{"formula": "monoclinic RaAm(PO₄)₂", "sg": "C2/c", "xc": "hybrid DFT (HSE06)", "calculated band gap [eV]": 2.03}
{"formula": "tetragonal Cs₂Sr₂BiP", "sg": "P4mm", "xc": "r2SCAN+rVV10", "avg. Bader charge (Cs) [e]": 0.68, "avg. Bader charge (Sr) [e]": 1.34, "avg. Bader charge (Bi) [e]": -1.96, "avg. Bader charge (P) [e]": -2.07}
{"formula": "monoclinic Ag₂HgSiTe₃Se", "sg": "Cm", "case": "holes", "xc": "r2SCAN+SOC", "remark": "The undoped crystal's own electrons and holes change the coefficient by 10 μV/K or more up to 10¹⁸ per cm³ at 600 K and up to 10¹⁹ at 900 K, and the second set's often at heavier doping and lower temperature too. Those values, of which some even have their sign reversed, hang on the gap, and on giving electrons and holes the same relaxation time. r2SCAN usually makes a gap too narrow. HSE06 gives these bands a gap of 0.83 eV", "peak thermoelectric power factor per relaxation time at 300 K [×10¹⁰ W/(m K² s)]": 6.9, "peak thermoelectric power factor per relaxation time at 600 K [×10¹⁰ W/(m K² s)]": 22, "peak thermoelectric power factor per relaxation time at 900 K [×10¹⁰ W/(m K² s)]": 38}
{"formula": "tetragonal tungsten oxytetrachloride", "sg": "I4", "case": "electrons", "xc": "r2SCAN+SOC", "Seebeck coefficient α for a doping density of 1e+18/cm³ at 900 K [μV K⁻¹]": -763, "Seebeck coefficient α for a doping density of 1e+19/cm³ at 900 K [μV K⁻¹]": -565, "Seebeck coefficient α for a doping density of 1e+20/cm³ at 900 K [μV K⁻¹]": -367, "Seebeck coefficient α for a doping density of 1e+21/cm³ at 900 K [μV K⁻¹]": -173}
{"formula": "orthorhombic Dy₄Ni₁₃C₄", "sg": "Cmmm", "xc": "DFT (r2SCAN)", "Im ε_inter at ħω = 0.5 eV": 74, "Im ε_inter at ħω = 0.75 eV": 48, "Im ε_inter at ħω = 1 eV": 34, "Im ε_inter at ħω = 1.25 eV": 27, "Im ε_inter at ħω = 1.5 eV": 23, "Im ε_inter at ħω = 2 eV": 19}
{"formula": "tetragonal Ba₂Ag₅Ga₃", "sg": "P-4m2", "xc": "DFT (r2SCAN)", "second-order elastic constant C11 [GPa]": 81.1, "second-order elastic constant C12 [GPa]": 28.1, "second-order elastic constant C13 [GPa]": 49.9, "second-order elastic constant C33 [GPa]": 76.6, "second-order elastic constant C44 [GPa]": 20.5, "second-order elastic constant C66 [GPa]": 16.8}
{"formula": "amorphous TiO₁.₇₁N₀.₁₉/InGaP₂ gate stack", "xc": "r2SCAN with hybrid band edges", "remark": "a learned potential made the glass; this method failed its lab check", "ΔEc (TiO1.71N0.19 relative to InGaP2) [eV]": 0.315, "ΔEv (barrier for holes) [eV]": 1.855}
{"formula": "orthorhombic MgCoBO₄", "sg": "Pnma", "case": "Si_B center, at the chemical potential limit most favorable to the defect", "xc": "r2SCAN with HSE06 band edges", "formation energy at the VBM for charge state +1 [eV]": -1.17, "formation energy at the VBM for charge state 0 [eV]": 2.01}
{"formula": "orthorhombic FeCrO₂Br₂", "sg": "Pmm2", "xc": "hybrid DFT (HSE06)", "calculated lowest direct bandgap [eV]": 2.28}
{"formula": "trigonal ordered ZnSe₀.₈S₀.₂", "sg": "P3m1", "xc": "r2SCAN+SOC", "valence-band spin-splitting energy [meV]": 0.00, "conduction-band spin splitting [meV]": 0.00}
{"formula": "monoclinic Cd₅ZnTeS₃Se₂", "sg": "Cm", "xc": "Stillinger-Weber (force field)", "transverse acoustic velocity vT in polycrystalline form [km/s]": 2.466, "Debye temperature (elastic) [K]": 274.9}
{"formula": "wadeite-type Rb₂TiSi₃O₉", "case": "holes", "xc": "r2SCAN+SOC", "Seebeck coefficient α for a doping density of 1e+18/cm³ at 300 K [μV K⁻¹]": 751, "Seebeck coefficient α for a doping density of 1e+19/cm³ at 300 K [μV K⁻¹]": 553, "Seebeck coefficient α for a doping density of 1e+20/cm³ at 300 K [μV K⁻¹]": 355, "Seebeck coefficient α for a doping density of 1e+21/cm³ at 300 K [μV K⁻¹]": 167}
{"formula": "orthorhombic ordered Mg₀.₇₅Hg₀.₂₅O", "sg": "Pmmm", "xc": "DFT (LDA)", "lowest optical phonon frequency at Γ (imaginary shown as negative) [cm-1]": -87.36}
{"formula": "amorphous InGeOx (In:Ge = 70:30)", "xc": "r2SCAN+rVV10", "remark": "a learned potential made the glass", "specific heat capacity in the harmonic approximation at 500 K [J g⁻¹ K⁻¹]": 0.460, "specific heat capacity in the harmonic approximation at 600 K [J g⁻¹ K⁻¹]": 0.475}
{"formula": "2H-lanthanum dibromide", "sg": "P6₃/mmc", "xc": "r2SCAN+rVV10", "calculated lowest direct bandgap [eV]": 1.26}
{"formula": "tetragonal ZnGa₃Sb₄", "sg": "I-42m", "xc": "r2SCAN+rVV10", "intraband plasma frequency [eV]": 3.70, "root mean square (RMS) electron velocity on the Fermi surface [×10⁵ m/s]": 7.15, "figure of merit ρ0λ [×10⁻¹⁶ Ω m²]": 26.7, "minimum plasma frequency [eV]": 3.67, "maximum plasma energy ħω_p [eV]": 3.72, "ρ0λ along the best axis [×10⁻¹⁶ Ω m²]": 26.3}
{"formula": "tetragonal CaRhPdGe₂", "sg": "I-4m2", "xc": "DFT (r2SCAN)", "reflectance dip wavelength [nm]": 430, "dip reflectivity R_dip [%]": 36}
{"formula": "orthorhombic Na₄AgBr₅", "sg": "Immm", "xc": "r2SCAN+rVV10", "hole effective mass along [010] [m0]": 0.49, "mh* (∥ a) [m0]": 13}
{"formula": "Zr4IrAu", "sg": "P4/mmm", "xc": "DFT (r2SCAN)", "cell volume per atom [Å³/atom]": 20.3}
{"formula": "C11H15N3O6S", "sg": "P21", "xc": "r2SCAN+rVV10", "formation energy per atom [eV per atom]": -0.38}
{"formula": "film of BiVO₄ (010) (C2/c) on Ba₂ZnSb₂ (010) (Ibam)", "xc": "r2SCAN+rVV10 with HSE06 band edges", "valence-band edge of BiVO₄ above that of Ba₂ZnSb₂ [eV]": -2.80, "conduction-band edge of BiVO₄ above that of Ba₂ZnSb₂ [eV]": -0.279}
{"formula": "Y4GaSe2S", "sg": "P2/m", "xc": "DFT (r2SCAN)", "bulk modulus [GPa]": 75}
{"formula": "Ge2S3Br2", "sg": "P-1", "lab value": "density 3.36 g/cm³ (triclinic, calculated from X-ray cell)", "xc": "r2SCAN+rVV10", "energy above the convex hull [meV atom⁻¹]": 0.0, "E_coh per atom [eV per atom]": 3.40, "ρ_calc [g cm⁻³]": 3.45}
{"formula": "triclinic C₁₆H₁₂N₈O₂", "sg": "P-1", "xc": "rVV10", "calculated lowest direct band-gap energy E_dir [eV]": 1.975}